First-principles data

DFT (r2SCAN) gives ZrZnGa (Pnma) a volume of 17.0 Å³ per atom.
DFT (r2SCAN) predicts that the (011) surface of LaYO3 (Ibca) (ending in LaO over O, from the bulk band edges) has a surface electron affinity of 0.38 eV.
r²SCAN+rVV10 gives rhombohedral Ba3S6ScY (R-3c) an elastic constant (C11) of 96.9 GPa, an elastic constant (C12) of 35.4 GPa, an elastic constant (C13) of 27.8 GPa, an elastic constant (C33) of 130 GPa, an elastic constant (C44) of 32.4 GPa and an elastic constant (C14) of 3.3 GPa.
PBEsol+D3(BJ) predicts that stannite Cu2GeS4Zn (I-42m) (shear strain of +4.5% between the [001] and [100] directions) has an energy relative to the unstrained cell of 5.546 meV/atom and a shear stress of 2.220 GPa.
r²SCAN+rVV10 predicts that the TiAl(101)/HfSi(111) interface (remark: this method failed its lab check) has a work of separation of 3.04 J/m², a work of adhesion (at most twice the metal's surface energy) of 3.04 J/m² and a contact angle of 61 degrees.
r²SCAN+rVV10 gives rhombohedral B2Br8RbTl (R-3) a field gradient Vzz (B) of -0.20 ×10²¹ V/m², a field gradient's asymmetry (B) of 0.00, a quadrupole coupling size (B) of 0.198 MHz and a highest NQR line (B) of 0.099 MHz.
DFT (r2SCAN) gives monoclinic Mo8Nb2W (C2/m) a nearest neighbours (Mo–Mo) of 2.70 Å, a nearest neighbours (W–Mo) of 2.72 Å and a nearest neighbours (Nb–Mo) of 2.74 Å.
DFT (r2SCAN) gives hexagonal MoN2 (P-6m2) a lattice thermal conductivity in its best direction at 300 K by the Boltzmann equation in r2SCAN of 181.15 W/(m K).
r²SCAN with HSE06 band edges gives an arsenic monovacancy in orthorhombic As4Cd2Si (Pnma) (direct coordinates 0.1 0.25 0.96, Wyckoff symbol 4c) (remark: further charges may be stable) a zero phonon line (hole capture at charge -2) of 0.49 eV, a relaxation energy (hole capture at charge -2) of 0.17 eV, a mean phonon energy (hole capture at charge -2) of 17 meV, a lower bound on the Huang Rhys factor (hole capture at charge -2) of 9.8, a classical barrier to nonradiative capture (hole capture at charge -2) of 0.15 eV and an emission peak if radiative (hole capture at charge -2) of 0.32 eV.
r²SCAN+rVV10 gives tetragonal Pt2Si(101)/tetragonal Ti3Ge(110) a work of separation of 3.31 J/m², a shortest distance across of 2.40 Å and a contact potential of 1.25 eV.
r²SCAN+U predicts that triclinic B2BiMnO6 (P-1) (T = 300 K) has a lattice thermal conductivity (a) of 4.7 W/(m K), a lattice thermal conductivity (b) of 4.4 W/(m K) and a lattice thermal conductivity (c) of 4.1 W/(m K).
DFT (r2SCAN) gives a (101)-oriented tetragonal CoRh2Sn surface (I4/mmm) (top layer a half layer of Sn, then Rh) a surface energy of 1.94 J/m².
DFT (r2SCAN) gives quaternary Heusler CoMnNiSn a calculated band gap of 0.00 eV.
DFT (r2SCAN) predicts that tetragonal CrRhTi2 (P4/mmm) has an absorption of a small sphere in water (400 to 700 nm) of 11 μm²/μm³ and an absorption of a small sphere in water (700 to 1350 nm) of 3.8 μm²/μm³.
r²SCAN+U predicts that KU2O6 (F-43m) has a nearest neighbours (U–O) of 2.08 Å and a nearest neighbours (K–O) of 2.99 Å.
hybrid DFT (HSE06) predicts that orthorhombic ScSe (Cmcm) has a calculated band gap of 0.00 eV.